Calculated properties

1. Mg2Al2Te4Se (P-3m1), +0.5% uniaxial strain along [1-100]: HSE06+D3 (remark: doubtful: the cell may not be fully relaxed; without LO-TO splitting) highest phonon wavenumber at q = 0 (without LO–TO splitting) 421 cm-1